DFT results

BaYPd4 (F-43m) by DFT-r2SCAN => conventional cell volume (24 atoms) 481.3 Å³
Cr2Ta2C3 (C2/m) by DFT-HSE06 => conventional cell volume 149.2 Å³, number of atoms in the cell 14
orthorhombic Cs2Na2TiTe4 (C222) by DFT-r2SCAN => conventional cell volume (18 atoms) 779.1 Å³
L12 MnPt3 (Pm-3m) by r2SCAN+rVV10 => conventional cell volume 59.09 Å³, number of atoms in the cell 4
tetragonal ScCo2Si2 (I4/mmm) by DFT-r2SCAN => conventional cell volume 133.9 Å³, number of formula units Z 2
W2O3SBr4 (Cm) by r2SCAN+rVV10 => conventional cell volume (Z = 2) 498.6 Å³, volume per atom 24.93 Å³
orthorhombic KNaMgCdBi2 (Pmm2) by MACE-MPA-0 (machine-learned potential) => conventional cell volume 196.2 Å³, number of formula units Z 1
hexagonal ReSSe (P63mc) by PBE+D3(BJ) => conventional cell volume (Z = 2) 107.0 Å³